Task: estimate the r²SCAN+rVV10 result for V3WTe7Se (R3m) (remark: the magnetic order is undecided).
Answer: highest magnetic moment on any atom 1.20 μB, magnetization 0.04 T, magnitude of the spin polarization at the Fermi level 66 % and energy by which FM order is favored over the best competing order 0.0 meV per magnetic atom

Task: estimate the r2SCAN result for Co2Ni5Pt5 (No. 12) (remark: metallic, and in good metals electrons carry most of the heat).
Answer: Pugh ratio (K/G) 2.46, longitudinal sound velocity 4.88 km/s, sound velocity vT (shear mode) 2.50 km/s, average elastic wave velocity vm 2.80 km/s, θD 357 K and minimum phonon thermal conductivity 1.0 W/m·K

Q: What does r²SCAN+rVV10 give for InSe3 (No. 1) (remark: without LO-TO splitting)?
A: The ω_max(Γ) is 237 cm⁻¹.

Task: estimate the r2SCAN result for the Ga8Ir4Sc3 (110) surface (No. 225).
Answer: surface energy γ 1.4 J/m²